Calculations on SnTi₂ (space group Cmmm) with PBEsol yield a cell volume of 213.8 Å³, a number of atoms in the cell of 12 and a volume per atom of 17.82 Å³.

With PBE, we obtain for Ca₃GeN (space group Pm-3m) a cell volume V of 111.8 Å³ and a number of atoms in the cell of 5.

With r²SCAN+rVV10, we obtain for ZnCsPS₄ (space group I-4) a unit-cell volume (Z = 2) of 375.1 Å³.

Calculations on CdMg₂N₂ (space group I4/mmm) with r²SCAN+rVV10 yield a unit cell volume of 127.7 Å³ and a number of formula units Z of 2.

With LDA, we obtain for Hf3TiS8 (space group R-3m) a volume of the unit cell (hexagonal axes) of 738.0 Å³ and a number of formula units Z of 3.

With r²SCAN+rVV10, we obtain for GeTa₂O₆ (space group P-1) a unit cell volume (36 atoms) of 456.1 Å³.

Calculations on Ga₂BAs₃ (space group Imm2) with MACE-MPA-0 (machine-learned potential) yield a cell volume of 243.0 Å³ and a number of formula units Z of 2.

With MEAM (force field), we obtain for PdFe (space group R-3m) a unit cell volume (hexagonal axes) of 82.11 Å³ and a number of formula units Z of 3.

Calculations on Cd₂Na₂RbCsO₄ (space group Cm) with MACE-MPA-0 (machine-learned potential) yield a conventional cell volume of 404.0 Å³, a number of formula units Z of 2 and a volume per atom of 20.20 Å³.

With PBE0, we obtain for Al₁₅Mg₈CuO₃₂ (space group R-3m) a cell volume (hexagonal axes) of 1588 Å³ and a number of atoms in the cell of 168.

Calculations on HfSi₅N₈ (space group Pm) with PBEsol yield a cell volume V (Z = 1) of 159.9 Å³.

With SG4, we obtain for PdRu6 (space group C2/m) a unit cell volume (Z = 2) of 189.2 Å³.